Calculated properties

Calculations on Ti3PtSi4 [#6] with r2SCAN yield a unit-cell volume (Z = 1) of 118.4 Å³ and a volume per atom of 14.79 Å³. Calculations on CuAgSn [#129] with PET-OMat-S (machine-learned potential) yield a unit-cell volume of 121.4 Å³, a number of formula units Z of 2 and a volume per atom of 20.23 Å³. With WC, we obtain for SnSi9 [#82] a unit-cell volume of 429.8 Å³ and a number of atoms in the cell of 20. With SCAN+rVV10, we obtain for Hf2Co [#140] a unit-cell volume of 206.0 Å³ and a number of formula units Z of 4. Calculations on La3Mg [#221] with r2SCAN yield a unit-cell volume of 135.1 Å³ and a number of atoms in the cell of 4. With r2SCAN, we obtain for Ag2CdGeSe2S2 [#42] a unit-cell volume (Z = 4) of 789.1 Å³. With PBEsol, we obtain for AgIn [#221] a unit-cell volume (2 atoms) of 40.07 Å³. Calculations on Mg6AuAg [#139] with MACE-MPA-0 (machine-learned potential) (remark: doubtful) yield a unit-cell volume (16 atoms) of 315.5 Å³ and a volume per atom of 19.72 Å³. Calculations on Ba3GaN3 [#12] with r2SCAN yield a unit-cell volume (Z = 4) of 555.8 Å³. With PBEsol, we obtain for SnGe2N4 [#74] a unit-cell volume (28 atoms) of 309.2 Å³. With SevenNet-0 (machine-learned potential), we obtain for paraelectric LiNbO3 [R-3c] a unit-cell volume (hexagonal axes) of 334.6 Å³, a number of atoms in the cell of 30 and a volume per atom of 11.15 Å³. With PET-OMat-S (machine-learned potential), we obtain for Ni6AlGaSi4 [#191] a unit-cell volume of 158.1 Å³ and a number of formula units Z of 1. Calculations on Mn2FeAl [Imm2] with r2SCAN yield a unit-cell volume of 103.6 Å³ and a number of formula units Z of 2. With PET-OMat-S (machine-learned potential), we obtain for CaY3 [P-6m2] a unit-cell volume (Z = 1) of 138.1 Å³. Calculations on NpOsPt [Cm] with PBE yield a unit-cell volume of 661.7 Å³, a number of atoms in the cell of 36 and a volume per atom of 18.38 Å³. Calculations on CaRhNiSi2 [#119] with SOGGA yield a unit-cell volume of 154.6 Å³ and a number of formula units Z of 2. Calculations on HfNbO4 [#115] with PET-OMat-S (machine-learned potential) yield a unit-cell volume (Z = 1) of 66.74 Å³. Calculations on NiAl3O6 [#7] with PBE+U yield a unit-cell volume of 179.8 Å³ and a number of formula units Z of 2. With r2SCAN+D3(BJ)-ATM, we obtain for NbSe2Br2 [P-1] a unit-cell volume (Z = 2) of 263.8 Å³ and a volume per atom of 26.38 Å³. With PBEsol, we obtain for BaMg6Ag2Au2 [#38] a unit-cell volume of 477.8 Å³, a number of atoms in the cell of 22 and a volume per atom of 21.72 Å³. With HSE06, we obtain for Ga2AlN3 [C2221] a unit-cell volume (Z = 4) of 265.1 Å³. With PBEsol, we obtain for YSc3GaN5 [#160] a unit-cell volume (hexagonal axes, 30 atoms) of 343.1 Å³. Calculations on zinc-blende ZnS [#216] with PBEsol+D3(BJ) yield a unit-cell volume (Z = 4) of 149.7 Å³ and a volume per atom of 18.71 Å³. With optB88-vdW, we obtain for epsilon-Fe a unit-cell volume of 20.30 Å³ and a number of atoms in the cell of 2.